DFT results

VFeZn [P3m1] / r2SCAN / total magnetic moment per formula unit 1.09 μB